RuFe$_4$Nb (F$\bar{4}$3m, cubic) by r2SCAN -> ratio of absorption cross-section to particle volume for a small sphere suspended in water at wavelengths of 400 to 700 nm 11 μm²/μm³, ratio of absorption cross-section to particle volume for a small sphere suspended in water at wavelengths of 700 to 1350 nm 3.4 μm²/μm³
CaFe2Al2B (P4/mmm) by r2SCAN -> ratio of absorption cross-section to particle volume for a small sphere suspended in water at wavelengths of 400 to 700 nm 18 μm²/μm³, ratio of absorption cross-section to particle volume for a small sphere suspended in water at wavelengths of 700 to 1350 nm 6.9 μm²/μm³
PdAu5Zn8 (I-4) by r2SCAN -> ratio of absorption cross-section to particle volume for a small sphere suspended in water at wavelengths of 400 to 700 nm 11 μm²/μm³, ratio of absorption cross-section to particle volume for a small sphere suspended in water at wavelengths of 700 to 1350 nm 1.4 μm²/μm³
Al$_4$NiLu (Cmcm, orthorhombic) by r2SCAN -> ratio of absorption cross-section to particle volume for a small sphere suspended in water at wavelengths of 400 to 700 nm 11 μm²/μm³, ratio of absorption cross-section to particle volume for a small sphere suspended in water at wavelengths of 700 to 1350 nm 4.3 μm²/μm³
La$_5$S$_6$ (C2/m, monoclinic) by r2SCAN+rVV10 -> ratio of absorption cross-section to particle volume for a small sphere suspended in water at wavelengths of 400 to 700 nm 11 μm²/μm³, ratio of absorption cross-section to particle volume for a small sphere suspended in water at wavelengths of 700 to 1350 nm 29 μm²/μm³
AuAgSc$_2$ (P4/mmm, tetragonal) by r2SCAN -> ratio of absorption cross-section to particle volume for a small sphere suspended in water at wavelengths of 400 to 700 nm 27 μm²/μm³, ratio of absorption cross-section to particle volume for a small sphere suspended in water at wavelengths of 700 to 1350 nm 10 μm²/μm³
BaMg2Ag2 (I4/mmm) by r2SCAN -> ratio of absorption cross-section to particle volume for a small sphere suspended in water at wavelengths of 400 to 700 nm 32 μm²/μm³, ratio of absorption cross-section to particle volume for a small sphere suspended in water at wavelengths of 700 to 1350 nm 4.1 μm²/μm³
HfNb2Si2 (P4/mbm) by r2SCAN -> ratio of absorption cross-section to particle volume for a small sphere suspended in water at wavelengths of 400 to 700 nm 12 μm²/μm³, ratio of absorption cross-section to particle volume for a small sphere suspended in water at wavelengths of 700 to 1350 nm 4.3 μm²/μm³
CuInGa (P4/nmm) by r2SCAN -> ratio of absorption cross-section to particle volume for a small sphere suspended in water at wavelengths of 400 to 700 nm 7.0 μm²/μm³, ratio of absorption cross-section to particle volume for a small sphere suspended in water at wavelengths of 700 to 1350 nm 3.5 μm²/μm³
ZrRhIrSn (I-4m2) by r2SCAN -> ratio of absorption cross-section to particle volume for a small sphere suspended in water at wavelengths of 400 to 700 nm 9.2 μm²/μm³, ratio of absorption cross-section to particle volume for a small sphere suspended in water at wavelengths of 700 to 1350 nm 2.9 μm²/μm³
Au$_2$Pd$_5$Zr (Pbam, orthorhombic) by r2SCAN -> ratio of absorption cross-section to particle volume for a small sphere suspended in water at wavelengths of 400 to 700 nm 13 μm²/μm³, ratio of absorption cross-section to particle volume for a small sphere suspended in water at wavelengths of 700 to 1350 nm 3.5 μm²/μm³
MnCoRhSb (F-43m) by r2SCAN -> ratio of absorption cross-section to particle volume for a small sphere suspended in water at wavelengths of 400 to 700 nm 10 μm²/μm³, ratio of absorption cross-section to particle volume for a small sphere suspended in water at wavelengths of 700 to 1350 nm 9.8 μm²/μm³
Ga$_2$Au$_4$MgLa (R$\bar{3}$m, rhombohedral) by r2SCAN -> ratio of absorption cross-section to particle volume for a small sphere suspended in water at wavelengths of 400 to 700 nm 19 μm²/μm³, ratio of absorption cross-section to particle volume for a small sphere suspended in water at wavelengths of 700 to 1350 nm 3.1 μm²/μm³
YZr2Pt9 (P4/mmm) by r2SCAN -> ratio of absorption cross-section to particle volume for a small sphere suspended in water at wavelengths of 400 to 700 nm 6.8 μm²/μm³, ratio of absorption cross-section to particle volume for a small sphere suspended in water at wavelengths of 700 to 1350 nm 1.9 μm²/μm³
In$_2$AuRh (P4/mmm, tetragonal) by r2SCAN -> ratio of absorption cross-section to particle volume for a small sphere suspended in water at wavelengths of 400 to 700 nm 21 μm²/μm³, ratio of absorption cross-section to particle volume for a small sphere suspended in water at wavelengths of 700 to 1350 nm 5.6 μm²/μm³
GaPtSr$_2$N (P2$_1$/m, monoclinic) by r2SCAN -> ratio of absorption cross-section to particle volume for a small sphere suspended in water at wavelengths of 400 to 700 nm 20 μm²/μm³, ratio of absorption cross-section to particle volume for a small sphere suspended in water at wavelengths of 700 to 1350 nm 11 μm²/μm³
CoFeLa$_2$Si$_2$ (P$\bar{4}$m2, tetragonal) by r2SCAN -> ratio of absorption cross-section to particle volume for a small sphere suspended in water at wavelengths of 400 to 700 nm 15 μm²/μm³, ratio of absorption cross-section to particle volume for a small sphere suspended in water at wavelengths of 700 to 1350 nm 5.5 μm²/μm³
tetragonal BaYMn2O5 (P4/mmm, tetragonal) by r2SCAN+U -> ratio of absorption cross-section to particle volume for a small sphere suspended in water at wavelengths of 400 to 700 nm 1.9 μm²/μm³, ratio of absorption cross-section to particle volume for a small sphere suspended in water at wavelengths of 700 to 1350 nm 19 μm²/μm³
Co$_2$VB$_4$ (Immm, orthorhombic) by r2SCAN -> ratio of absorption cross-section to particle volume for a small sphere suspended in water at wavelengths of 400 to 700 nm 14 μm²/μm³, ratio of absorption cross-section to particle volume for a small sphere suspended in water at wavelengths of 700 to 1350 nm 4.5 μm²/μm³
Mg6Pt (Cmcm) by r2SCAN -> ratio of absorption cross-section to particle volume for a small sphere suspended in water at wavelengths of 400 to 700 nm 14 μm²/μm³, ratio of absorption cross-section to particle volume for a small sphere suspended in water at wavelengths of 700 to 1350 nm 2.5 μm²/μm³
Nb2Pd8In (C2/m) by r2SCAN -> ratio of absorption cross-section to particle volume for a small sphere suspended in water at wavelengths of 400 to 700 nm 11 μm²/μm³, ratio of absorption cross-section to particle volume for a small sphere suspended in water at wavelengths of 700 to 1350 nm 4.3 μm²/μm³
Bi$_4$AuPd$_{15}$ (P4/mmm, tetragonal) by r2SCAN -> ratio of absorption cross-section to particle volume for a small sphere suspended in water at wavelengths of 400 to 700 nm 13 μm²/μm³, ratio of absorption cross-section to particle volume for a small sphere suspended in water at wavelengths of 700 to 1350 nm 3.2 μm²/μm³
YLaGe (I4/mmm, tetragonal) by r2SCAN -> ratio of absorption cross-section to particle volume for a small sphere suspended in water at wavelengths of 400 to 700 nm 17 μm²/μm³, ratio of absorption cross-section to particle volume for a small sphere suspended in water at wavelengths of 700 to 1350 nm 5.0 μm²/μm³
PtPd$_2$Rh (P6$_3$/mmc, hexagonal) by r2SCAN -> ratio of absorption cross-section to particle volume for a small sphere suspended in water at wavelengths of 400 to 700 nm 11 μm²/μm³, ratio of absorption cross-section to particle volume for a small sphere suspended in water at wavelengths of 700 to 1350 nm 1.9 μm²/μm³
Sn$_2$BaSb$_2$ (R$\bar{3}$m, rhombohedral) by r2SCAN+rVV10 -> ratio of absorption cross-section to particle volume for a small sphere suspended in water at wavelengths of 400 to 700 nm 7.4 μm²/μm³, ratio of absorption cross-section to particle volume for a small sphere suspended in water at wavelengths of 700 to 1350 nm 1.7 μm²/μm³
La2AuIn8 (P4/mmm) by r2SCAN -> ratio of absorption cross-section to particle volume for a small sphere suspended in water at wavelengths of 400 to 700 nm 16 μm²/μm³, ratio of absorption cross-section to particle volume for a small sphere suspended in water at wavelengths of 700 to 1350 nm 3.6 μm²/μm³
RhSc$_3$O (Cmcm, orthorhombic) by r2SCAN -> ratio of absorption cross-section to particle volume for a small sphere suspended in water at wavelengths of 400 to 700 nm 20 μm²/μm³, ratio of absorption cross-section to particle volume for a small sphere suspended in water at wavelengths of 700 to 1350 nm 6.2 μm²/μm³
AlIn$_8$Ca$_2$ (P4/mmm, tetragonal) by r2SCAN -> ratio of absorption cross-section to particle volume for a small sphere suspended in water at wavelengths of 400 to 700 nm 11 μm²/μm³, ratio of absorption cross-section to particle volume for a small sphere suspended in water at wavelengths of 700 to 1350 nm 2.1 μm²/μm³
GaCu$_2$Mg$_2$ (Immm, orthorhombic) by r2SCAN -> ratio of absorption cross-section to particle volume for a small sphere suspended in water at wavelengths of 400 to 700 nm 17 μm²/μm³, ratio of absorption cross-section to particle volume for a small sphere suspended in water at wavelengths of 700 to 1350 nm 2.9 μm²/μm³
CsPo$_2$O$_6$ (Fd$\bar{3}$m, cubic) by r2SCAN -> ratio of absorption cross-section to particle volume for a small sphere suspended in water at wavelengths of 400 to 700 nm 8.3 μm²/μm³, ratio of absorption cross-section to particle volume for a small sphere suspended in water at wavelengths of 700 to 1350 nm 21 μm²/μm³
AuPdFe$_2$ (P4/mmm, tetragonal) by r2SCAN -> ratio of absorption cross-section to particle volume for a small sphere suspended in water at wavelengths of 400 to 700 nm 20 μm²/μm³, ratio of absorption cross-section to particle volume for a small sphere suspended in water at wavelengths of 700 to 1350 nm 4.2 μm²/μm³
Y$_6$SbAs$_2$S$_3$ (C2/m, monoclinic) by r2SCAN -> ratio of absorption cross-section to particle volume for a small sphere suspended in water at wavelengths of 400 to 700 nm 12 μm²/μm³, ratio of absorption cross-section to particle volume for a small sphere suspended in water at wavelengths of 700 to 1350 nm 23 μm²/μm³